First-principles data

## Zn6AgCa12 (Im-3)
r2SCAN meta-GGA results
Fermi-surface rms average of v_F: 2.68 ×10⁵ m/s
λ × ρ_0: 29.8 ×10⁻¹⁶ Ω m²